Calculated properties

Task: estimate the MACE-MPA-0 (machine-learned potential) result for EuGe2-type CaSi2.
Answer: energy relative to the R-3m structure 28.56 meV/atom

Task: estimate the rSCAN result for Bi (P63/mmc) (remark: doubtful: it includes the strain energy of another functional's geometry).
Answer: energy relative to the R-3m structure 231.1 meV/atom